Computed values

[r2SCAN+rVV10] PdRh₂Te₆ (C2/m, #12): optical absorption per unit volume of a small spherical particle in water between 400 and 700 nm = 13 μm²/μm³, optical absorption per unit volume of a small spherical particle in water between 700 and 1350 nm = 4.5 μm²/μm³